tetragonal HfZr₂Zn₃ (No. 123) by SOGGA -> energy of formation -0.3 eV/atom
tetragonal Cd₅STe₄ (No. 119) by SCAN (remark: doubtful: it includes the strain energy of another functional's geometry) -> energy of formation -0.5 eV/atom
tetragonal Zn₂GeSiP₄ (No. 82) by r2SCAN -> energy of formation -0.3 eV/atom
triclinic La₅Ga₄SnSb₁₀ (No. 1) by r2SCAN+rVV10 -> energy of formation -0.8 eV/atom
monoclinic Rb₂BaCaBr₆ (No. 14) by r2SCAN+rVV10 -> energy of formation -2.2 eV/atom
Ba5Sr3 (Cmmm) by r2SCAN -> energy of formation 0.0 eV/atom
Ba5Ga4Se10 (Fmm2) by r2SCAN+rVV10 -> energy of formation -1.6 eV/atom
Zr4TaGa3 (I4/mcm) by r2SCAN -> energy of formation -0.6 eV/atom
AlVMoO6 (P42nm) by r2SCAN+U -> energy of formation -2.5 eV/atom
HfVB4 (Immm) by r2SCAN -> energy of formation -0.8 eV/atom
tetragonal TaNiIr₂ (No. 119) by optB88-vdW (remark: doubtful: it includes the strain energy of another functional's geometry) -> energy of formation -0.4 eV/atom
triclinic TlZrPS₅ (No. 2) by r2SCAN+rVV10 -> energy of formation -0.9 eV/atom
monoclinic SrMg₄S₅ (No. 12) by BLYP (remark: doubtful: it includes the strain energy of another functional's geometry) -> energy of formation -1.6 eV/atom
tetragonal Sc₅HfRh₄ (No. 123) by r2SCAN -> energy of formation -0.8 eV/atom
Zr3SnO8 (I-42m) by r2SCAN -> energy of formation -3.2 eV/atom
cubic TiMnRuAl (No. 216) by r2SCAN -> energy of formation -0.6 eV/atom
tetragonal LaNbO₄ (No. 141) by r2SCAN -> energy of formation -3.3 eV/atom
Cd5Se3Te2 (R-3m) by r2SCAN -> energy of formation -0.5 eV/atom
PbPuO4 (Pbcm) by r2SCAN -> energy of formation -2.3 eV/atom
monoclinic Ba₂SrMg₂Bi₄ (No. 12) by PET-OMAD-S (machine-learned potential) -> energy of formation -0.8 eV/atom
tetragonal La₅Si₂As (No. 140) by r2SCAN -> energy of formation -0.9 eV/atom
triclinic NaYbP₂S₆ (No. 2) by r2SCAN+rVV10, corrected for spin-orbit coupling -> energy of formation -1.0 eV/atom
monoclinic Ni₄Mo₃WS₁₆ (No. 5) by PBEsol -> energy of formation -0.4 eV/atom
trigonal Ti₄Ir₂B₃C₂ (No. 164), spin polarization neglected by r2SCAN -> energy of formation -0.8 eV/atom
spinel FeCr₂O₄ by PBE+U -> energy of formation -2.2 eV/atom; vs lab value: formation enthalpy -1460 kJ/mol (chromite, 298.15 K)
orthorhombic CsGdCdSe₃ (No. 63) by r2SCAN+rVV10 -> energy of formation -1.6 eV/atom
cubic BaPt₄Bi₁₂ (No. 204) by r2SCAN+rVV10 -> energy of formation -0.3 eV/atom
trigonal CaBNO₅ (No. 152) by r2SCAN -> energy of formation -1.7 eV/atom
hexagonal SrSb (No. 194) by r2SCAN+rVV10 -> energy of formation -1.1 eV/atom
orthorhombic Sr₂IrCuGa₄ (No. 38) by r2SCAN -> energy of formation -0.5 eV/atom
cubic Mn₃Co₄Al (No. 229) by r2SCAN -> energy of formation -0.2 eV/atom
orthorhombic Sr₂PtAgAl₄ (No. 38) by r2SCAN -> energy of formation -0.6 eV/atom